Computed values

Cu2Mo in P6/mmm by r²SCAN (remark: without LO-TO splitting) -> ω_max(Γ) 254 cm^-1
InAl3N2As2 in P3m1, (11-20) surface, 7.3 Å film by LDA (remark: doubtful: it includes the strain energy of another functional's geometry) -> E_surf 0.56 J/m2
ordered ZnSe0.5S0.5 in P-4m2 by r²SCAN (remark: without LO-TO splitting) -> ω_max(Γ) 286 cm^-1
RuNp3Rb2O12 in P-1 by r²SCAN+U -> V/N 17.5 Å³ per atom
AuPdRhZr in Pmmm by r²SCAN -> Zr 4d projected DOS at the Fermi level (states/eV per Zr atom) 0.24, Rh 4d projected DOS at the Fermi level (states/eV per Rh atom) 0.045, Pd 4d projected DOS at the Fermi level (states/eV per Pd atom) 0.056, Au 5d projected DOS at the Fermi level (states/eV per Au atom) 0.025
layered perovskite MoSr2O4 in I4/mmm by r²SCAN -> B_0 145 GPa
Hf4AgHgN2 in P-3m1, 2 + 2 superlattice by OFR2 -> average DOS within approximately ±0.4 eV of the Fermi level 0.430 states/eV per atom
Sn5Nb6(001) in Immm, terminated by Nb over Sn and, on the other side, terminated by 2 Sn over 2 Nb by r²SCAN -> mean surface energy γ 1.63 J/m2, average isotropic surface stress (positive = tensile) 1.4 N/m
ZnFe3Ge2 in P6/mmm by r²SCAN (remark: doubtful) -> V/N 14.7 Å³ per atom
Zn4Ir in C2/c by r²SCAN -> Ir 5d electron count per atom (filled states) 8.6, band center ε_5d − E_F of occupied Ir states -2.80 eV, Zn 3d electron count per atom (filled states) 10, band center ε_3d − E_F of occupied Zn states -7.69 eV
FeNi2 in Immm by r²SCAN -> ε′(633 nm) -8.7, ε_2 at 633 nm 30
Ag3AuLa2 in Pmm2 by GGA-PBEsol -> V/N 23.4 Å³ per atom